Calculated properties

compound, space group, system, method, real part of the film's complex refractive index at 248 nm, optical constant k of the film at 248 nm
YWB4, Pbam, "gap: G0W0, wavelength: 248, period: 100, width: 30, height: 150", "r2SCAN with the gap of G0W0@r2SCAN, with independent particles", 2.65, 2.03